Simulation summary

As2Ni4Sb2Zr3 in I-42m, T/K = 600 by r2SCAN meta-GGA -> frequency below which phonons contribute 50% of κL in 100 nm grains 73 cm-1, frequency below which phonons contribute 90% of κL in 100 nm grains 171 cm-1